DFT results

Q: What does GGA-PBEsol give for Ag2MgSiSSe3 (No. 8)?
A: The cell volume is 378.0 Å³ and the number of formula units Z is 2.

Task: estimate the GGA-PBEsol result for B2 CuPd.
Answer: unit cell volume 25.99 Å³, number of atoms in the cell 2 and volume per atom 12.99 Å³

Q: What does GGA-PBEsol give for Al3Cu3NbTi (No. 99)?
A: The unit cell volume is 114.9 Å³ and the number of atoms in the cell is 8.

Q: What does r2SCAN+rVV10 give for C4H12AlLi (No. 14)?
A: The volume of the conventional unit cell (72 atoms) is 653.8 Å³.

Q: What does GGA-PBEsol give for vacancy-ordered double perovskite potassium hexabromostannate (No. 225)?
A: The cell volume V (36 atoms) is 1165 Å³.

Task: estimate the r²SCAN result for BiIn4Ag2SbSe4 (No. 21).
Answer: volume of the unit cell 742.4 Å³ and number of atoms in the cell 24

Task: estimate the GGA-PBEsol result for BaPbIrGe2 (I4mm).
Answer: cell volume V (10 atoms) 232.2 Å³ and volume per atom 23.22 Å³

Q: What does GFN1-xTB (tight binding) give for InGa4P2As3 (R3m)?
A: The cell volume (hexagonal axes, 30 atoms) is 708.4 Å³.

Task: estimate the GGA-PBEsol result for IrCaP (No. 187).
Answer: unit cell volume 57.98 Å³ and number of formula units Z 1

Q: What does GGA-PBEsol give for PdBaS2 (No. 63)?
A: The unit cell volume is 395.2 Å³ and the number of formula units Z is 4.

Q: What does PET-OMat-S (machine-learned potential) give for FeNiZn2 (P4/mmm)?
A: The unit cell volume is 49.44 Å³ and the number of formula units Z is 1.

Q: What does HSE give for AlZn2MgCuSe2S3 (No. 20)?
A: The unit cell volume (40 atoms) is 849.2 Å³.

Task: estimate the SevenNet-l3i5 (machine-learned potential) result for TaScB2 (No. 38).
Answer: volume of the conventional unit cell (8 atoms) 98.47 Å³

Q: What does PET-OMAD-S+D3(BJ) (machine-learned potential) give for InGa3Al2N6 (Pmm2)?
A: The volume of the unit cell (12 atoms) is 137.7 Å³.

Task: estimate the r²SCAN result for Ta12K3O31 (No. 6).
Answer: unit cell volume (Z = 1) 602.1 Å³

Q: What does GGA-PBE give for Pr3Cs5Te7 (No. 10)?
A: The volume of the conventional unit cell (15 atoms) is 713.7 Å³ and the volume per atom is 47.58 Å³.

Task: estimate the PET-MAD-S 1.6 (machine-learned potential) result for Bi2Ga3CuTe2 (No. 115).
Answer: unit cell volume 238.2 Å³ and number of formula units Z 1

Task: estimate the r2SCAN+U result for Cu5O4 (No. 65).
Answer: cell volume V (Z = 2) 202.3 Å³

Task: estimate the GGA-PBE result for Cr4MgO8 (No. 216).
Answer: conventional cell volume (Z = 4) 579.7 Å³

Task: estimate the r²SCAN result for Ni3AlH (Pm-3m).
Answer: unit-cell volume (5 atoms) 45.75 Å³

Task: estimate the r2SCANh result for K2O2 (Cmce).
Answer: unit cell volume 298.7 Å³ and number of atoms in the cell 16

Q: What does MS2 give for chalcopyrite AgGaS2 (I-42d)?
A: The cell volume V (Z = 4) is 344.3 Å³.

Q: What does HSE give for Pd2CaAs3P (No. 44)?
A: The conventional cell volume is 302.5 Å³ and the number of atoms in the cell is 14.

Task: estimate the SevenNet-l3i5+D3(BJ) (machine-learned potential) result for LuBa2O3F (No. 129).
Answer: unit-cell volume 253.5 Å³, number of atoms in the cell 14 and volume per atom 18.11 Å³